Calculated properties

r2SCAN meta-GGA predicts that La₃IrAl₃Sn₂ (P6̄2m) has a mean Bader basin volume (La) of 23.3 Å³, a mean Bader basin volume (Ir) of 36.1 Å³, a mean Bader basin volume (Al) of 15.7 Å³ and a mean Bader basin volume (Sn) of 35.0 Å³.
r2SCAN+rVV10 gives Ag8GeTe6 (P1) a mean Bader basin volume (Ag) of 20.9 Å³, a mean Bader basin volume (Ge) of 18.9 Å³ and a mean Bader basin volume (Te) of 32.9 Å³.
r2SCAN meta-GGA predicts that La₆CoIrAu₂ (P2₁/c) has a mean Bader basin volume (La) of 27.2 Å³, a mean Bader basin volume (Co) of 25.7 Å³, a mean Bader basin volume (Ir) of 33.4 Å³ and a mean Bader basin volume (Au) of 38.8 Å³.
r2SCAN+rVV10 predicts that Ba4TiBi4 (P-43n) has a mean Bader basin volume (Ba) of 32.3 Å³, a mean Bader basin volume (Ti) of 13.8 Å³ and a mean Bader basin volume (Bi) of 58.6 Å³.